Within DFT-HSE06, Ba$_{4}$PI$_{4}$Br in C2/m, #12 (remark: doubtful: it includes the strain energy of another functional's geometry) is found to have a ΔE$_{mix}$ vs. C2/m Ba$_{4}$PI$_{5}$ and C2/m Ba$_{4}$PBr$_{5}$ of 11.01 meV atom⁻¹.